Simulation summary

Calculations on BaY2O4 in Pnma with r2SCAN (remark: no self-trapped carrier was found) yield an electron self-trapping energy of 0.00 eV.

Calculations on Li7NbO6 in P1 with r2SCAN yield an electron self-trapping energy of 0.84 eV and a separation between the self-trapped electron level and the bottom of the conduction band of 1.97 eV.

With r2SCAN, we obtain for Ca2NbO7Sb in Ima2 an electron self-trapping energy of 0.37 eV and a separation between the self-trapped electron level and the bottom of the conduction band of 1.15 eV.